DFT results

r2SCAN+SOC predicts that Na2CuP [Cmcm] (remark: The undoped crystal's own electrons and holes change the coefficient by 10 μV/K or more up to 10¹⁹ per cm³ at 900 K, and the second set's often at heavier doping and lower temperature too. Those values hang on the gap, and on giving electrons and holes the same relaxation time. r2SCAN usually makes a gap too narrow. HSE06 gives these bands a gap of 1.31 eV) has a Seebeck coefficient S of the undoped material at 600 K of -358 μV/K and a Seebeck coefficient S of the undoped material at 900 K of -267 μV/K.

r2SCAN+SOC predicts that Cu2HgGeTeSe3 [Cm] (remark: The undoped crystal's own electrons and holes change the coefficient by 10 μV/K or more up to 10¹⁹ per cm³ at 300 K, up to 10²⁰ at 600 K and up to 10²⁰ at 900 K, and the second set's often at heavier doping and lower temperature too. Those values, of which some even have their sign reversed, hang on the overlap, and on giving electrons and holes the same relaxation time. r2SCAN can close a real gap. HSE06 gives these bands a gap of 0.38 eV) has a Seebeck coefficient S of the undoped material in its most conductive direction at room temperature of -44 μV/K, a Seebeck coefficient S of the undoped material in its most conductive direction at 600 K of -49 μV/K, a Seebeck coefficient S of the undoped material in its most conductive direction at 900 K of -49 μV/K, an intrinsic Seebeck coefficient along the second most conductive axis at room temperature of -67 μV/K, an intrinsic Seebeck coefficient along the second most conductive axis at 600 K of -80 μV/K and an intrinsic Seebeck coefficient along the second most conductive axis at 900 K of -82 μV/K.

r2SCAN+SOC gives Pb2AuI7 [P-1] (remark: The undoped crystal's own electrons and holes change the coefficient by 10 μV/K or more up to 10¹⁸ per cm³ at 600 K and up to 10¹⁹ at 900 K, and the second set's often at heavier doping and lower temperature too. Those values, of which some even have their sign reversed, hang on the gap, and on giving electrons and holes the same relaxation time. r2SCAN usually makes a gap too narrow. HSE06 gives these bands a gap of 1.29 eV) a Seebeck coefficient S of the undoped material at 600 K of -437 μV/K and a Seebeck coefficient S of the undoped material at 900 K of -308 μV/K.

HSE06+SOC predicts that LaSiP3 [P2_1/c] has an intrinsic Seebeck coefficient along the second most conductive axis at 900 K of -390 μV/K and an undoped Seebeck coefficient along the third-best conducting direction at 900 K of -560 μV/K.

r2SCAN+SOC gives AuAsTe [Pca2_1] (remark: The undoped crystal's own electrons and holes change the coefficient by 10 μV/K or more up to 10¹⁸ per cm³ at 600 K and up to 10¹⁹ at 900 K, and the second set's often at heavier doping and lower temperature too. Those values, of which some even have their sign reversed, hang on the gap, and on giving electrons and holes the same relaxation time. r2SCAN usually makes a gap too narrow. HSE06 gives these bands a gap of 0.72 eV) an intrinsic a-axis thermopower at room temperature of 31 μV/K, an intrinsic a-axis thermopower at 600 K of 65 μV/K, an intrinsic a-axis thermopower at 900 K of 71 μV/K, a b-axis Seebeck coefficient α_b (undoped, T = 300 K) of -84 μV/K, a b-axis Seebeck coefficient α_b (undoped, T = 600 K) of -126 μV/K and a b-axis Seebeck coefficient α_b (undoped, T = 900 K) of -132 μV/K.

r2SCAN+SOC gives Sr3Ga2P4 [C2/c] a Seebeck coefficient S of the undoped material in its most conductive direction at 900 K of 512 μV/K, an intrinsic Seebeck coefficient along the second most conductive axis at 900 K of -85 μV/K and an undoped Seebeck coefficient along the third-best conducting direction at 900 K of 21 μV/K.

r2SCAN+SOC gives bromine chloride [Cmcm] a Seebeck coefficient S of the undoped material at 900 K of 220 μV/K.

HSE06+SOC gives BaMg2Bi2 [P-3m1] an intrinsic a-axis thermopower at room temperature of -159 μV/K, an intrinsic a-axis thermopower at 600 K of -130 μV/K, an intrinsic a-axis thermopower at 900 K of -116 μV/K and a Seebeck tensor component S_cc at 900 K without doping of 246 μV/K.

HSE06+SOC predicts that Sr2Zn2Sb2O [P6_3/mmc] has a Seebeck coefficient S of the undoped material at 600 K of 7 μV/K and a Seebeck coefficient S of the undoped material at 900 K of -64 μV/K.

HSE06+SOC predicts that Cu3PSe2S2 [Pmn2_1] has an intrinsic a-axis thermopower at 900 K of 93 μV/K, a b-axis Seebeck coefficient α_b (undoped, T = 900 K) of -56 μV/K and a Seebeck tensor component S_cc at 900 K without doping of -354 μV/K.

HSE06+SOC gives BaAg2GeSe3S [P1] a Seebeck coefficient S of the undoped material at 600 K of -58 μV/K and a Seebeck coefficient S of the undoped material at 900 K of -42 μV/K.

r2SCAN+SOC gives Cd2Sn2SbAs3 [C2] (remark: The undoped crystal's own electrons and holes change the coefficient by 10 μV/K or more up to 10¹⁹ per cm³ at 300 K, up to 10¹⁹ at 600 K and up to 10²⁰ at 900 K, and the second set's often at heavier doping and lower temperature too. Those values, of which some even have their sign reversed, hang on the gap, and on giving electrons and holes the same relaxation time. r2SCAN usually makes a gap too narrow. HSE06 gives these bands a gap of 0.11 eV) a Seebeck coefficient S of the undoped material at room temperature of -76 μV/K, a Seebeck coefficient S of the undoped material at 600 K of -60 μV/K and a Seebeck coefficient S of the undoped material at 900 K of -56 μV/K.

r2SCAN+SOC predicts that PbCl2-type thorium(IV) sulfide has an intrinsic a-axis thermopower at 900 K of -98 μV/K and a b-axis Seebeck coefficient α_b (undoped, T = 900 K) of 142 μV/K.

HSE06+SOC gives Bi2SeS2 [Immm] an intrinsic a-axis thermopower at room temperature of -174 μV/K, an intrinsic a-axis thermopower at 600 K of -234 μV/K, an intrinsic a-axis thermopower at 900 K of -226 μV/K, a b-axis Seebeck coefficient α_b (undoped, T = 300 K) of 109 μV/K, a b-axis Seebeck coefficient α_b (undoped, T = 600 K) of 81 μV/K and a b-axis Seebeck coefficient α_b (undoped, T = 900 K) of 56 μV/K.

r2SCAN+SOC predicts that MgNb2O4 [Pbcm] has an intrinsic a-axis thermopower at 900 K of 389 μV/K and a Seebeck tensor component S_cc at 900 K without doping of 343 μV/K.

r2SCAN+SOC predicts that LaPdSb [P63/mmc] (remark: The undoped crystal's own electrons and holes change the coefficient by 10 μV/K or more up to 10²⁰ per cm³ at 300 K, up to 10²⁰ at 600 K and up to 10²⁰ at 900 K, and the second set's often at heavier doping and lower temperature too. Those values, of which some even have their sign reversed, hang on the overlap, and on giving electrons and holes the same relaxation time) has an intrinsic a-axis thermopower at room temperature of -10 μV/K, an intrinsic a-axis thermopower at 600 K of 5 μV/K, an intrinsic a-axis thermopower at 900 K of 17 μV/K, a Seebeck tensor component S_cc at room temperature without doping of -58 μV/K, a Seebeck tensor component S_cc at 600 K without doping of -87 μV/K and a Seebeck tensor component S_cc at 900 K without doping of -102 μV/K.